Simulation summary

formula; space group; functional; width of hyperbolic range [eV]; mean interband ε2 from 800 to 2500 nm
CuHfInZr; P4mm; r2SCAN; 0.00; 45
Ca2IrLa2; P4/mmm; r2SCAN; 0.00; 30
Ir2NiSc3; P4/mmm; r2SCAN; 0.00; 42
Al3Pd4; R-3; r2SCAN; 0.00; 22
IrMg4Pt3; P4/mmm; r2SCAN; 0.00; 43
GaMnRh; P63/mmc; r2SCAN; 0.00; 34
InO6Pd3; Cmmm; r2SCAN; 0.05; 4.1
Ag2InMg; P63/mmc; r2SCAN; 0.00; 17
MgPPd5; P4/mmm; r2SCAN; 0.00; 33
Cu2GaPt5; Pbam; r2SCAN; 0.00; 67
CNS2Sc4; P2/m; r2SCAN; 0.14; 0.33
Ta3Ti; P4/mmm; r2SCAN; 0.00; 41